Simulation summary

In the lab, SrHCl (P4/nmm) shows a density of 3.48 g/cm³ (PbClF type, 298 K). r2SCAN+rVV10 predicts that tetragonal SrHCl (space group P4/nmm) has a density of 3.57 g/cm³, an energy above competing phases of -55 meV/atom and a cohesive energy of 3.75 eV/atom.
r²SCAN gives orthorhombic FeY3B7 (space group Cmcm) an elastic constant (C44) of 160 GPa, an elastic constant (C55) of 163 GPa and an elastic constant (C66) of 160 GPa.
When SrSe (Fm-3m) is measured, the formation enthalpy is -385.8 kJ/mol (298 K). optB86b-vdW predicts that rocksalt SrSe has an energy of formation of -2.15 eV per atom.
r2SCAN+SOC gives monoclinic Na2KSbSeS3 (space group Cm) a theoretical band gap of 2.30 eV.
HSE06 + SOC predicts that n-type carriers in cubic NiMgCaH4 (space group P2_13) has a highest power factor over relaxation time (300 K) of 23 ×10¹⁰ W/(m K² s), a highest power factor over relaxation time (600 K) of 44 ×10¹⁰ W/(m K² s) and a highest power factor over relaxation time (900 K) of 54 ×10¹⁰ W/(m K² s).
r2SCAN+rVV10 with HSE06 band edges gives hexagonal MoS2(0001) grown on M'-type GdTaO4(001) (remark: 4f levels left out) a valence offset (film less substrate) of 2.67 eV and a conduction offset (film less substrate) of -1.49 eV.
r²SCAN gives tetragonal Zn2Ir2SrB (space group P4/mmm) a volume of 16.6 Å³ per atom.
r²SCAN predicts that orthorhombic CuY2RbS4 (space group Cmcm) has an isochoric specific heat at 298 K of 0.408 J/(g K).
r2SCAN+U gives orthorhombic VRbOF3 (space group Pbam) (remark: without LO-TO splitting) a top optical phonon of 1033 cm⁻¹.
r²SCAN gives orthorhombic V3SrNSe4 (space group Pmmn) a density of 5.22 g/cm³, an energy above competing phases of 84 meV/atom and a cohesive energy of 4.71 eV/atom.
GGA-PBEsol gives rhombohedral Ba2STe (space group R3m) a theoretical band gap of 1.56 eV.
r2SCAN+rVV10 gives KBiCdCl6 (space group P-31c) a mean Bader charge (K) of 0.87 e, a mean Bader charge (Bi) of 1.77 e, a mean Bader charge (Cd) of 1.23 e and a mean Bader charge (Cl) of -0.65 e.
rVV10 predicts that C7H3ClN2O2 (space group P-1) (+2.25% biaxial strain in the (001) plane, other dimensions held) has an energy relative to the unstrained cell of 0.895 meV/atom and a mean in-plane stress, positive in tension of 0.468 GPa.
r2SCAN+rVV10 predicts that rhombohedral SnSe2 (space group R-3m) (600 K) has a median speed (heat carriers along the best direction) of 2.1 km/s and a median lifetime (heat carriers along the best direction) of 4.5 ps.
HSE gives an interstitial Li atom (Li_i) in monoclinic Bi2Se3O9 (space group P2_1/c) (remark: further charges may be stable) a transition level above valence band (+1/0) of 3.76 eV and a transition level below conduction band (+1/0) of 1.01 eV.
r²SCAN gives tetragonal Zr3Mg5 (space group P4/mmm) a plasma frequency of 3.70 eV, a rms Fermi velocity of 5.06 ×10⁵ m/s, a resistivity times mean free path of 20.9 ×10⁻¹⁶ Ω m², a lowest plasma frequency of 2.69 eV, a highest plasma frequency of 4.12 eV and a resistivity times mean free path along best axis of 16.9 ×10⁻¹⁶ Ω m².
r2SCAN + SOC predicts that electrons in Ca3LaRhO6 (space group R-3c) has a Seebeck coefficient at 300 K (doping 1e+18 per cm³) of -789 μV/K, a Seebeck coefficient at 300 K (doping 1e+19 per cm³) of -591 μV/K, a Seebeck coefficient at 300 K (doping 1e+20 per cm³) of -393 μV/K and a Seebeck coefficient at 300 K (doping 1e+21 per cm³) of -198 μV/K.
GGA-PBEsol gives orthorhombic ZnCs2ClI3 (space group Immm) (same cell size and shape as Cs2CdClI3) a hole mass (harmonic mean over directions) of 3.539 m_e.
r²SCAN gives hexagonal RuCo3 (space group P-6m2) a volume of 11.6 Å³ per atom.
GGA-PBEsol predicts that tetragonal TaNa3Se4 (space group I-42m) (remark: doubtful: two programs disagree under PBEsol) has a hole mass (harmonic mean over directions) of 1.708 m_e.
r²SCAN predicts that cubic Pd20Ce3Si6 (space group Fm-3m) has a nearest neighbours (Pd–Si) of 2.43 Å and a nearest neighbours (Ce–Pd) of 2.88 Å.
HSE predicts that LaCeAg2O2Te2 (space group P4mm) has a theoretical band gap of 2.37 eV.
r²SCAN gives tetragonal MgScCa (space group P4/nmm) a nearest neighbours (Sc–Mg) of 3.12 Å and a nearest neighbours (Ca–Mg) of 3.44 Å.
r²SCAN predicts that cubic SnRhCoZr (space group F-43m) has a mean Bader basin volume (Zr) of 13.2 Å³, a mean Bader basin volume (Co) of 14.2 Å³, a mean Bader basin volume (Rh) of 19.8 Å³ and a mean Bader basin volume (Sn) of 18.6 Å³.